{"compound": "O3PbSn", "space_group": "#221", "system": "using the PbTiO3 cell parameters", "method": "r²SCAN+rVV10", "reciprocal of the direction-averaged inverse hole effective mass [m₀]": 0.649}
{"compound": "BaCa2LaRu", "space_group": "#123", "method": "r2SCAN meta-GGA", "shear modulus μ [GPa]": 16.1, "elastic modulus (E) [GPa]": 40.8, "Poisson's coefficient ν": 0.26, "ρ [g cm⁻³]": 4.07, "modulus of hydrostatic compression [GPa]": 27.3, "universal anisotropy index A^U": 0.89}
{"compound": "Ge2In3IrY3", "space_group": "#189", "method": "r2SCAN meta-GGA", "yttrium 4d occupation number per atom": 2.1, "centroid of the occupied Y 4d PDOS (EF = 0) [eV]": -2.75, "iridium 5d occupation number per atom": 8.1, "centroid of the occupied Ir 5d PDOS (EF = 0) [eV]": -2.93, "indium 5s occupation number per atom": 1.0, "centroid of the occupied In 5s PDOS (EF = 0) [eV]": -6.73}
{"compound": "Gd2Co2Al", "space_group": "Immm", "method": "r²SCAN+DMFT at 600 K with a fixed double counting", "relative change in resistivity for a tenfold reduction in the assumed scattering rate [%]": 84}